GaCrTaO6 in P42nm; r²SCAN+U; mean atoms-in-molecules (AIM) basin volume for Ga 6.9 Å^3; mean atoms-in-molecules (AIM) basin volume for Cr 6.8 Å^3; mean atoms-in-molecules (AIM) basin volume for Ta 8.9 Å^3; mean atoms-in-molecules (AIM) basin volume for O 11.8 Å^3
V2WCr2 in Cmcm; r²SCAN; on-site magnetic moment m_W -0.24 μ_B
BaAg2Se2 in I4/mmm; r²SCAN; lowest optical-branch frequency at the BZ center (negative for an imaginary mode) 47.94 cm^-1
ordered In0.2Ga0.8Sb in Imm2; GGA-PBEsol; E_form -0.12 eV/atom